Computed values

orthorhombic Nb₂Ti₂SeS (space group Imma)
functional: r2SCAN+SOC
remark: doubtful: it includes the strain energy of another functional's geometry
E_mix (ref. TiNbSe and TiNbS, both P4/nmm): 2.869 meV per atom